Compound	Space group	Method	Result
KAl2F7	P4/mbm	DFT-r2SCAN	unit cell volume (Z = 2) 246.2 Å³
wurtzite SiC	-	DFT-r2SCAN	cell volume 41.31 Å³; number of atoms in the cell 4
Cs2I	P4_2/mnm	DFT-r2SCAN	unit cell volume (6 atoms) 482.5 Å³
SrPbO3	Pm-3m	LAK	unit cell volume (5 atoms) 78.22 Å³
BeHg2TeSe2	Cmc2_1	MACE-MPA-0+D3(BJ) (machine-learned potential)	cell volume (24 atoms) 628.2 Å³
K4Li2AsP	Amm2	optB88-vdW	unit cell volume 468.0 Å³; number of atoms in the cell 16
Pt5Ge	P-1	DFT-PBEsol	cell volume V 90.44 Å³; number of atoms in the cell 6
FeInIrS5	P-1	r2SCAN+rVV10	unit cell volume 1788 Å³; number of atoms in the cell 96; volume per atom 18.63 Å³
Ba8In8O19	Cm	DFT-HSE06	unit cell volume 1212 Å³; number of formula units Z 2; volume per atom 17.31 Å³
SmV6Si6	Cmcm	DFT-PBE	unit cell volume (Z = 4) 770.6 Å³
MoSb	P-6m2	DFT-PBE	conventional cell volume (2 atoms) 40.71 Å³
AgCuCdGeSe3S	P1	DFT-PBEsol	conventional cell volume (Z = 1) 185.5 Å³; volume per atom 23.19 Å³
Mn3Co3As2P	P-6	MACE-MPA-0 (machine-learned potential)	unit cell volume (9 atoms) 113.2 Å³; volume per atom 12.57 Å³
Co4PtNi	Pmm2	EAM (force field)	conventional cell volume 69.51 Å³; number of atoms in the cell 6
Ca3La3CdPb	R-3m	SevenNet-l3i5 (machine-learned potential)	cell volume V (hexagonal axes, Z = 3) 798.5 Å³
ZnN2F2	C2/m	HSE06+D3(BJ)	cell volume V (Z = 2) 142.0 Å³
NbMo	Cmmm	DFT-r2SCAN	unit-cell volume (4 atoms) 66.67 Å³; volume per atom 16.67 Å³
V2Mo5Cr	Pbam	DFT-r2SCAN	cell volume V 233.6 Å³; number of atoms in the cell 16; volume per atom 14.60 Å³
B2 CoFe	Pm-3m	PET-OMat-S (machine-learned potential)	cell volume 22.96 Å³; number of atoms in the cell 2; volume per atom 11.48 Å³
TiMo	R-3m	optB88-vdW	unit cell volume (hexagonal axes) 97.62 Å³; number of atoms in the cell 6; volume per atom 16.27 Å³
Mn3CuPtNi7	Pmmm	PET-OMat-S (machine-learned potential)	cell volume (12 atoms) 142.0 Å³
CdSb	Pbca	optB86b-vdW	unit cell volume (16 atoms) 467.4 Å³; volume per atom 29.21 Å³
TiFeH4	P4/mmm	DFT-PBEsol	cell volume V 35.94 Å³; number of formula units Z 1; volume per atom 5.990 Å³
ScTi2N3	Immm	DFT-r2SCAN	volume of the unit cell (Z = 2) 120.2 Å³